Computed values

crystal, space group, case, functional, remark, result
alpha-B2CaH8, "Fddd, no. 70", holes, HSE06+SOC, -, maximum S²σ/τ at room temperature 14 ×10¹⁰ W/(m K² s); maximum S²σ/τ at 600 K 33 ×10¹⁰ W/(m K² s); maximum S²σ/τ at 900 K 43 ×10¹⁰ W/(m K² s)
AlH3, R-3c, holes, r2SCAN+SOC, -, maximum S²σ/τ at room temperature 60 ×10¹⁰ W/(m K² s); maximum S²σ/τ at 600 K 100 ×10¹⁰ W/(m K² s); maximum S²σ/τ at 900 K 120 ×10¹⁰ W/(m K² s)
wurtz-stannite AgCd2GaSe4, -, holes, HSE06+SOC, -, maximum S²σ/τ at room temperature 5.1 ×10¹⁰ W/(m K² s); maximum S²σ/τ at 600 K 15 ×10¹⁰ W/(m K² s); maximum S²σ/τ at 900 K 24 ×10¹⁰ W/(m K² s)
Ca2Sb2Zn, "Cmc21, no. 36", holes, HSE06+SOC, -, maximum S²σ/τ at room temperature 3.1 ×10¹⁰ W/(m K² s); maximum S²σ/τ at 600 K 9.7 ×10¹⁰ W/(m K² s); maximum S²σ/τ at 900 K 18 ×10¹⁰ W/(m K² s)
Ba3CrO6, "Cmc21, no. 36", electrons, r2SCAN+SOC, "The undoped crystal's own electrons and holes change the coefficient by 10 μV/K or more up to 10¹⁹ per cm³ at 600 K and up to 10²⁰ at 900 K, and the second set's often at heavier doping and lower temperature too. Those values, of which some even have their sign reversed, hang on the gap, and on giving electrons and holes the same relaxation time. r2SCAN usually makes a gap too narrow. HSE06 gives these bands a gap of 1.86 eV; The electrons are so heavy that they may hop rather than move in bands, which the calculation assumes", maximum S²σ/τ at room temperature 4.0 ×10¹⁰ W/(m K² s); maximum S²σ/τ at 600 K 3.0 ×10¹⁰ W/(m K² s); maximum S²σ/τ at 900 K 2.1 ×10¹⁰ W/(m K² s)
FNbO7Ta2, "Cmmm, no. 65", electrons, HSE06+SOC, -, maximum PF/τ at room temperature with a Seebeck coefficient of at least 100 μV/K in magnitude 11 ×10¹⁰ W/(m K² s)
GaI3O9, "P63, no. 173", holes, HSE06+SOC, "The holes are so heavy that they may hop rather than move in bands, which the calculation assumes", maximum S²σ/τ at room temperature 6.9 ×10¹⁰ W/(m K² s); maximum S²σ/τ at 600 K 9.4 ×10¹⁰ W/(m K² s); maximum S²σ/τ at 900 K 11 ×10¹⁰ W/(m K² s)
hexagonal Dy2O3, -, electrons, HSE06, -, maximum PF/τ at room temperature with a Seebeck coefficient of at least 100 μV/K in magnitude 7.0 ×10¹⁰ W/(m K² s)
AlH8N4Rb, "P4/n, no. 85", electrons, HSE06+SOC, -, maximum S²σ/τ at room temperature 2.7 ×10¹⁰ W/(m K² s); maximum S²σ/τ at 600 K 7.6 ×10¹⁰ W/(m K² s); maximum S²σ/τ at 900 K 14 ×10¹⁰ W/(m K² s)
cubic O3Sc2, "Ia-3, no. 206", holes, r2SCAN+SOC, -, maximum S²σ/τ at room temperature 20 ×10¹⁰ W/(m K² s); maximum S²σ/τ at 600 K 24 ×10¹⁰ W/(m K² s); maximum S²σ/τ at 900 K 25 ×10¹⁰ W/(m K² s)
Sb2Ti, "I4/mcm, no. 140", electrons, r2SCAN+SOC, "The undoped crystal's own electrons and holes change the coefficient by 10 μV/K or more up to 10²¹ per cm³ at 300 K, up to 10²¹ at 600 K and up to 10²¹ at 900 K, and the second set's often at heavier doping and lower temperature too. Those values hang on the overlap, and on giving electrons and holes the same relaxation time. HSE06 gives these bands no gap", maximum S²σ/τ at room temperature 6.5 ×10¹⁰ W/(m K² s); maximum S²σ/τ at 600 K 20 ×10¹⁰ W/(m K² s); maximum S²σ/τ at 900 K 23 ×10¹⁰ W/(m K² s)
P7Pb, "P21/c, no. 14", holes, r2SCAN+SOC, "The undoped crystal's own electrons and holes change the coefficient by 10 μV/K or more up to 10¹⁸ per cm³ at 900 K, and the second set's often at heavier doping and lower temperature too. Those values hang on the gap, and on giving electrons and holes the same relaxation time. r2SCAN usually makes a gap too narrow. HSE06 gives these bands a gap of 1.21 eV", maximum S²σ/τ at room temperature 7.4 ×10¹⁰ W/(m K² s); maximum S²σ/τ at 600 K 20 ×10¹⁰ W/(m K² s); maximum S²σ/τ at 900 K 29 ×10¹⁰ W/(m K² s)
zuktamrurite (FeP2), -, electrons, HSE06+SOC, -, maximum S²σ/τ at room temperature 11 ×10¹⁰ W/(m K² s); maximum S²σ/τ at 600 K 33 ×10¹⁰ W/(m K² s); maximum S²σ/τ at 900 K 65 ×10¹⁰ W/(m K² s)
orthorhombic Ag2O4S, -, electrons, HSE06+SOC, -, maximum S²σ/τ at room temperature 2.9 ×10¹⁰ W/(m K² s); maximum S²σ/τ at 600 K 8.1 ×10¹⁰ W/(m K² s); maximum S²σ/τ at 900 K 15 ×10¹⁰ W/(m K² s)
Cd4SeTe3, "R3m, no. 160", holes, r2SCAN+SOC, "The undoped crystal's own electrons and holes change the coefficient by 10 μV/K or more up to 10¹⁹ per cm³ at 900 K, and the second set's often at heavier doping and lower temperature too. Those values hang on the gap, and on giving electrons and holes the same relaxation time. r2SCAN usually makes a gap too narrow. HSE06 gives these bands a gap of 0.91 eV", maximum PF/τ at room temperature with a Seebeck coefficient of at least 100 μV/K in magnitude 2.7 ×10¹⁰ W/(m K² s); maximum PF/τ at 600 K with a Seebeck coefficient of at least 100 μV/K in magnitude 9.2 ×10¹⁰ W/(m K² s); maximum PF/τ at 900 K with a Seebeck coefficient of at least 100 μV/K in magnitude 22 ×10¹⁰ W/(m K² s)
LaAgTeS, R-3m, holes, r2SCAN+SOC, -, maximum S²σ/τ at room temperature 4.1 ×10¹⁰ W/(m K² s); maximum S²σ/τ at 600 K 11 ×10¹⁰ W/(m K² s); maximum S²σ/τ at 900 K 22 ×10¹⁰ W/(m K² s)
O6SnTa2, "C2/m, no. 12", electrons, HSE06+SOC, -, maximum S²σ/τ at room temperature 11 ×10¹⁰ W/(m K² s); maximum S²σ/τ at 600 K 23 ×10¹⁰ W/(m K² s); maximum S²σ/τ at 900 K 33 ×10¹⁰ W/(m K² s)
SiTe2, P21/c, holes, HSE06+SOC, -, maximum S²σ/τ at 900 K 29 ×10¹⁰ W/(m K² s)
BaMgO8S2, "R-3, no. 148", electrons, HSE06+SOC, -, maximum PF/τ at room temperature with a Seebeck coefficient of at least 100 μV/K in magnitude 2.9 ×10¹⁰ W/(m K² s); maximum PF/τ at 600 K with a Seebeck coefficient of at least 100 μV/K in magnitude 8.5 ×10¹⁰ W/(m K² s); maximum PF/τ at 900 K with a Seebeck coefficient of at least 100 μV/K in magnitude 22 ×10¹⁰ W/(m K² s)
CuLuS2, "P3m1, no. 156", electrons, HSE06+SOC, -, maximum S²σ/τ at room temperature 29 ×10¹⁰ W/(m K² s); maximum S²σ/τ at 600 K 76 ×10¹⁰ W/(m K² s); maximum S²σ/τ at 900 K 120 ×10¹⁰ W/(m K² s)
Cd2HgMgS4, "I-42m, no. 121", electrons, HSE06+SOC, -, maximum S²σ/τ at room temperature 1.8 ×10¹⁰ W/(m K² s); maximum S²σ/τ at 600 K 4.9 ×10¹⁰ W/(m K² s); maximum S²σ/τ at 900 K 8.7 ×10¹⁰ W/(m K² s)
O20Sn7Ti3, "Cmmm, no. 65", electrons, HSE06+SOC, -, maximum S²σ/τ at room temperature 5.4 ×10¹⁰ W/(m K² s); maximum S²σ/τ at 600 K 12 ×10¹⁰ W/(m K² s)
C9H9Br2CuN2, "C2/m, no. 12", holes, HSE06+SOC, "The holes are so heavy that they may hop rather than move in bands, which the calculation assumes", maximum S²σ/τ at 600 K 2.9 ×10¹⁰ W/(m K² s); maximum S²σ/τ at 900 K 3.8 ×10¹⁰ W/(m K² s)
lonsdaleite Si, -, holes, HSE06+SOC, -, maximum S²σ/τ at room temperature 5.4 ×10¹⁰ W/(m K² s); maximum S²σ/τ at 600 K 15 ×10¹⁰ W/(m K² s); maximum S²σ/τ at 900 K 30 ×10¹⁰ W/(m K² s)